Calculations on a (114)-oriented PbTcO$_3$ surface [I4/mcm, #140] (on: cation) with r2SCAN meta-GGA yield a CO adsorption energy at a metal or metalloid cation site of -1.30 eV, a H$_2$O adsorption energy at a metal or metalloid cation site of -0.84 eV and a cation-site adsorption energy of CO relative to that of H$_2$O of -0.46 eV.